{"formula": "Na2EuO3", "sg": "C2/c", "xc": "r2SCAN meta-GGA", "unit cell volume (48 atoms) [Å³]": 661.4}
{"formula": "K2Cu2TiS4", "sg": "P42/mcm", "xc": "r2SCAN+rVV10", "unit cell volume [Å³]": 384.5, "number of formula units Z": 2, "volume per atom [Å³]": 21.36}
{"formula": "KNaIn2IBr3", "sg": "Pm", "xc": "GGA-PBEsol", "unit cell volume [Å³]": 274.3, "number of formula units Z": 1}
{"formula": "AgCo7", "sg": "P4/mmm", "xc": "GGA-PBEsol", "cell volume (Z = 1) [Å³]": 89.91, "volume per atom [Å³]": 11.24}